1. Cu2Nb8O21 (110) (No. 12), outermost layer O, subsurface O and CuNb, from the bulk band edges: HSE06 surface IP 6.50 eV
2. V2CP MAX phase (No. 194): HSE06 cell volume per atom 10.7 Å³ per atom